DFT (r2SCAN) predicts that TaNiZn in P6̄2m has a main component Vzz of the EFG tensor at Ta of 5.16 ×10²¹ V/m², an asymmetry parameter of the electric field gradient at Ta of 0.74, a magnitude of the Ta quadrupole coupling constant of 396 MHz, a highest nuclear quadrupole resonance frequency of tantalum of 79.8 MHz, a main component Vzz of the EFG tensor at Zn of 2.73 ×10²¹ V/m² and an asymmetry parameter of the electric field gradient at Zn of 0.65.
DFT (r2SCAN) predicts that Sr6Y2Al4O15 in C2 has a main component Vzz of the EFG tensor at Y of -5.99 ×10²¹ V/m² and an asymmetry parameter of the electric field gradient at Y of 0.07.
DFT (r2SCAN) gives Gd₂SiO₄(CO₃) in P1̄ a main component Vzz of the EFG tensor at Si of 1.80 ×10²¹ V/m², an asymmetry parameter of the electric field gradient at Si of 0.44, a main component Vzz of the EFG tensor at C of 3.07 ×10²¹ V/m² and an asymmetry parameter of the electric field gradient at C of 0.09.
r2SCAN+rVV10 predicts that Mg(CH₂N₅)₂·4H₂O in P1̄ has a main component Vzz of the EFG tensor at Mg of 0.42 ×10²¹ V/m², an asymmetry parameter of the electric field gradient at Mg of 0.53, a magnitude of the Mg quadrupole coupling constant of 2.03 MHz, a highest nuclear quadrupole resonance frequency of magnesium of 0.579 MHz, a main component Vzz of the EFG tensor at C of 1.44 ×10²¹ V/m² and an asymmetry parameter of the electric field gradient at C of 0.20.
r2SCAN+U gives Ca₂CoZrO₆ in P2₁/c a main component Vzz of the EFG tensor at Ca of -2.17 ×10²¹ V/m², an asymmetry parameter of the electric field gradient at Ca of 0.37, a magnitude of the Ca quadrupole coupling constant of 2.14 MHz, a highest nuclear quadrupole resonance frequency of calcium of 0.451 MHz, a main component Vzz of the EFG tensor at Co of 14.2 ×10²¹ V/m² and an asymmetry parameter of the electric field gradient at Co of 0.07.
r2SCAN+rVV10 predicts that La₄Bi₂N in I4/mmm has a main component Vzz of the EFG tensor at Bi of -10.5 ×10²¹ V/m², an asymmetry parameter of the electric field gradient at Bi of 0.00, a magnitude of the Bi quadrupole coupling constant of 108 MHz, a highest nuclear quadrupole resonance frequency of bismuth of 17.9 MHz, a main component Vzz of the EFG tensor at N of 4.51 ×10²¹ V/m² and an asymmetry parameter of the electric field gradient at N of 0.00.
DFT (r2SCAN) predicts that Ca₂LaAl₆ in P6/mmm has a main component Vzz of the EFG tensor at Ca of -0.13 ×10²¹ V/m², an asymmetry parameter of the electric field gradient at Ca of 0.00, a magnitude of the Ca quadrupole coupling constant of 0.126 MHz, a highest nuclear quadrupole resonance frequency of calcium of 0.027 MHz, a main component Vzz of the EFG tensor at La of -0.82 ×10²¹ V/m² and an asymmetry parameter of the electric field gradient at La of 0.00.
DFT (r2SCAN) gives YMn2Al2C in P4/mmm a main component Vzz of the EFG tensor at Al of -0.63 ×10²¹ V/m², an asymmetry parameter of the electric field gradient at Al of 0.00, a magnitude of the Al quadrupole coupling constant of 2.24 MHz, a highest nuclear quadrupole resonance frequency of aluminum of 0.672 MHz, a main component Vzz of the EFG tensor at C of 3.40 ×10²¹ V/m² and an asymmetry parameter of the electric field gradient at C of 0.00.
DFT (r2SCAN) gives Nb₂Fe₅SiB₂ in P4/mbm a main component Vzz of the EFG tensor at Nb of 5.94 ×10²¹ V/m², an asymmetry parameter of the electric field gradient at Nb of 0.56, a magnitude of the Nb quadrupole coupling constant of 45.9 MHz, a highest nuclear quadrupole resonance frequency of niobium of 7.46 MHz, a main component Vzz of the EFG tensor at Si of 2.04 ×10²¹ V/m² and an asymmetry parameter of the electric field gradient at Si of 0.00.
DFT (r2SCAN) predicts that barium zinc tantalate in P3̄m1 has a main component Vzz of the EFG tensor at Zn of -0.49 ×10²¹ V/m², an asymmetry parameter of the electric field gradient at Zn of 0.00, a magnitude of the Zn quadrupole coupling constant of 1.43 MHz, a highest nuclear quadrupole resonance frequency of zinc of 0.430 MHz, a main component Vzz of the EFG tensor at Ta of 3.00 ×10²¹ V/m² and an asymmetry parameter of the electric field gradient at Ta of 0.00.
DFT (r2SCAN) gives YScV₂O₈ in I4̄m2 a main component Vzz of the EFG tensor at Y of 7.80 ×10²¹ V/m², an asymmetry parameter of the electric field gradient at Y of 0.00, a main component Vzz of the EFG tensor at Sc of 2.17 ×10²¹ V/m², an asymmetry parameter of the electric field gradient at Sc of 0.00, a magnitude of the Sc quadrupole coupling constant of 11.5 MHz and a highest nuclear quadrupole resonance frequency of scandium of 2.47 MHz.
DFT (r2SCAN) gives Mn₄RhPd₃ in Pmmm a main component Vzz of the EFG tensor at Rh of 3.08 ×10²¹ V/m² and an asymmetry parameter of the electric field gradient at Rh of 0.32.
DFT (r2SCAN) predicts that Ni₂Pt₅Si in Pbam has a main component Vzz of the EFG tensor at Ni of -4.88 ×10²¹ V/m², an asymmetry parameter of the electric field gradient at Ni of 0.04, a magnitude of the Ni quadrupole coupling constant of 19.1 MHz, a highest nuclear quadrupole resonance frequency of nickel of 9.56 MHz, a main component Vzz of the EFG tensor at Si of 3.15 ×10²¹ V/m² and an asymmetry parameter of the electric field gradient at Si of 0.38.
DFT (r2SCAN) predicts that Mo2CrGe in P42/mmc has a main component Vzz of the EFG tensor at Mo of -4.54 ×10²¹ V/m², an asymmetry parameter of the electric field gradient at Mo of 0.29, a magnitude of the Mo quadrupole coupling constant of 2.41 MHz, a highest nuclear quadrupole resonance frequency of molybdenum of 0.712 MHz, a main component Vzz of the EFG tensor at Cr of 1.45 ×10²¹ V/m² and an asymmetry parameter of the electric field gradient at Cr of 0.00.
DFT (r2SCAN) gives Au₅In₄Ge in P1 a main component Vzz of the EFG tensor at Ge of 3.27 ×10²¹ V/m², an asymmetry parameter of the electric field gradient at Ge of 0.44, a magnitude of the Ge quadrupole coupling constant of 15.5 MHz and a highest nuclear quadrupole resonance frequency of germanium of 2.55 MHz.
DFT (r2SCAN) gives Cu2Sn in P4/nmm a main component Vzz of the EFG tensor at Sn of -5.15 ×10²¹ V/m² and an asymmetry parameter of the electric field gradient at Sn of 0.00.